DFT results

- CaIr2In2 (I4/mmm): vdW-DF-C09 unit-cell volume (10 atoms) 215.6 Å³
- orthorhombic ordered ZrSe0.5S0.5 (Imm2): r²SCAN unit cell volume (8 atoms) 152.2 Å³